Within r²SCAN, Tl2BiF5 (P21/m) is found to have a net magnetic moment of 0.00 μB per formula unit.

MoLa3O6 (R-3) was studied in WC (remark: not the ground state), where its net magnetic moment equals 3.0 μB per formula unit.

CuYTe2 (P2/m) was studied in HSE06, where its magnetic moment equals 0.00 μB/formula unit.

Within HSE06+D3, VNbO4 (I4_1md) is found to have a magnetic moment of 2.00 μB/formula unit.

Within r2SCAN+rVV10, ZrBaTe3 (Pnma) is found to have a net moment of 0.00 μB/formula unit.

ReWB (Fmmm) was studied in r²SCAN, where its total magnetic moment equals 0.00 μB per formula unit.

Within r2SCAN+rVV10, Cs3Mo2Br9 (P63/mmc) is found to have a magnetic moment of 0.00 μB/formula unit.

Within r²SCAN, K2CdSiS4 (I-4) is found to have a total magnetic moment of 0.00 μB per formula unit.

Within r²SCAN, NaAgC2O6 (I4/mmm) is found to have a magnetic moment per formula unit of 0.00 μB.

PaSc2Rb2S6 (C2/m) was studied in r2SCAN+rVV10, where its magnetic moment equals 1.00 μB/formula unit.

NaCrSnF6 (P-31c) was studied in r2SCAN+U, where its total magnetic moment equals 3.00 μB per formula unit.

Within r2SCAN+U, Cs2Co2O5 (R3m) is found to have a magnetic moment of 0.00 μB per formula unit.

Within r2SCAN+rVV10, BiIO4 (C2/m) is found to have a magnetic moment of 0.00 μB per formula unit.

FeMnLa3Sb3O14 (R-3m) was studied in BEEF-vdW (remark: another spin order may be lower), where its total magnetization per formula unit equals 9.00 μ_B.

Within r²SCAN, LaLi3N2 (I-42d) is found to have a total magnetic moment of 0.00 μB per formula unit.

Cr5ZnSe8 (C2/m) was studied in r²SCAN, where its total spin moment equals 16.00 μB/formula unit.

LiCsO (P2_1/c) was studied in r²SCAN, where its net moment equals 0.00 μB/formula unit.

Within SOGGA, Au4TiSc3 (P4/mmm) (remark: another spin order may be lower) is found to have a total magnetic moment of 1.13 μB/formula unit.

Ni9Co2As (P4/mmm) was studied in PBEsol+SOC (remark: another spin order may be lower), where its net magnetic moment equals 7.76 μB per formula unit.

Within PBE, orthorhombic Bi2SiO5 (Cmc2_1) is found to have a total magnetic moment of 0.00 μB per formula unit.

Ni3Pd3FeMn (P-4m2) was studied in revTPSS (remark: another spin order may be lower), where its net magnetic moment equals 9.94 μB per formula unit.

Within r2SCAN+rVV10, PTeO4F (Ima2) is found to have a magnetic moment of 0.00 μB per formula unit.

MgSc2O4 (Imma) was studied in r²SCAN, where its total magnetic moment per formula unit equals 0.00 μB.

AlYSb2O8 (P2/c) was studied in HSE06, where its net magnetic moment equals 0.00 μB/formula unit.

Within r²SCAN, SnTi8Si15O48 (P1) is found to have a magnetic moment of 0.00 μB/formula unit.

W2SnZrN6 (P-3) was studied in r2SCAN+rVV10, where its total spin moment equals 0.00 μB per formula unit.

Within PBE0, BiMnNa (P4/nmm) is found to have a magnetic moment of 0.00 μB/formula unit.

Within PBEsol, Sn3Au3CoIn2 (P3m1) (remark: not the ground state) is found to have a total magnetic moment per formula unit of 1.59 μB.

Ga4FeSr (Pmma) was studied in r²SCAN, where its magnetic moment per formula unit equals 0.00 μB.

Within PBE+U, Rh4Eu2BaGe16 (I4/mmm) (remark: another spin order may be lower) is found to have a total spin moment of 13.89 μB/formula unit.

Within r²SCAN, ZrNbCu (P4/nmm) is found to have a net moment per formula unit of 0.00 μB.

Within BEEF-vdW, L12 PtFe3 (Pm-3m) is found to have a total magnetic moment of 8.55 μB per formula unit.